{"formula": "film of Zr (0001) (P6₃/mmc) on PdCoO₂ (0001) (R3̄m)", "xc": "r²SCAN+rVV10", "ideal work of separation [J m-2]": 5.99, "shortest film–substrate distance [Å]": 2.47, "CPD [eV]": -0.140}
{"formula": "film of InF₃ (101̄4) (R3̄c) on MgSe₂ (110) (Pa3̄)", "xc": "r²SCAN+rVV10", "ideal work of separation [J m-2]": 1.45, "shortest film–substrate distance [Å]": 1.90, "interface dipole (ID) [eV]": 1.01}
{"formula": "film of Sr₂Ru₃O₁₀ (100) (C2/m) on Cu (110) (Fm3̄m)", "xc": "r²SCAN+rVV10", "ideal work of separation [J m-2]": 1.83, "shortest film–substrate distance [Å]": 1.85, "CPD [eV]": -0.368}
{"formula": "Pnnm InS(100) on P-43m Cu3VSe4(110)", "xc": "r²SCAN+rVV10", "ideal work of separation [J m-2]": 0.632, "shortest film–substrate distance [Å]": 2.28, "interface dipole (ID) [eV]": 1.13}
{"formula": "Al₂Si₄O₁₁ bilayer", "xc": "r²SCAN+rVV10", "W_sep [J m-2]": 0.237, "interlayer shear stiffness [GPa/nm]": 24.4, "interlayer distance between facing atomic planes [Å]": 2.42}
{"formula": "Fm-3m MgS(100) on Pbcm TlF(100)", "xc": "r²SCAN+rVV10", "ideal work of separation [J m-2]": 0.416, "shortest film–substrate distance [Å]": 1.97, "interface dipole (ID) [eV]": 1.30}
{"formula": "film of B₆As (0001) (R3̄m) on GaS (0001) (P6₃/mmc)", "xc": "r²SCAN+rVV10", "ideal work of separation [J m-2]": 1.05, "shortest film–substrate distance [Å]": 1.83, "interface dipole (ID) [eV]": -0.84}
{"formula": "film of SnO₂ (100) (P4₂/mnm) on Nb₂O₅ (001) (C2/c), lattice match 2", "xc": "r²SCAN+rVV10", "ideal work of separation [J m-2]": 1.00, "shortest film–substrate distance [Å]": 1.99, "interface dipole (ID) [eV]": -0.147}
{"formula": "film of SrBr₂ (001) (P4/n) on ZnTe (100) (F4̄3m)", "xc": "r²SCAN+rVV10", "ideal work of separation [J m-2]": 0.344, "shortest film–substrate distance [Å]": 2.40, "interface dipole (ID) [eV]": -0.431}
{"formula": "film of TaTe₄ (100) (P4/mcc) on TmN (100) (Fm3̄m)", "xc": "r²SCAN+rVV10", "remark": "this method failed a lab check: work of separation", "ideal work of separation [J m-2]": 0.598}
{"formula": "film of LaRh₂ (111) (Fd3̄m) on Hf (0001) (P6₃/mmc)", "xc": "r²SCAN+rVV10", "ideal work of separation [J m-2]": 3.35, "shortest film–substrate distance [Å]": 2.64, "CPD [eV]": -1.58}
{"formula": "F-43m LuNiSb(110) on I-42d CuInS2(110)", "xc": "r²SCAN+rVV10", "ideal work of separation [J m-2]": 1.48, "shortest film–substrate distance [Å]": 2.33, "interface dipole (ID) [eV]": -1.10}